Calculated properties

## Na2Cu5Si4O14 in P-1
r2SCAN results
single-crystal elastic constant C44: 60.1 GPa
single-crystal elastic constant C55: 59.5 GPa
single-crystal elastic constant C66: 48.2 GPa
single-crystal elastic constant C14: 4.6 GPa
single-crystal elastic constant C15: -19.2 GPa
single-crystal elastic constant C16: -55.6 GPa

## orthorhombic Li3AsSe4 in Pmn2_1
r2SCAN results
E_above_hull: 15 meV atom⁻¹
cohesive energy (E_coh): 3.05 eV/atom
density: 3.55 g/cc

## orthorhombic barium silver antimonide Ba2AgSb in Amm2, 121Sb Mössbauer parameters
r²SCAN+rVV10 results
Sb Mössbauer isomer shift with respect to InSb: 0.98 mm/s
e²qQ for Sb: 5.48 mm/s
electric field gradient V_zz at Sb: -12.5 ×10²¹ V/m²

## triclinic Se5S3 in P1, at p = 8 GPa
LDA results
remark: doubtful: the gap is so narrow that the bands may be crossed or inverted
theoretical bandgap: 0.02 eV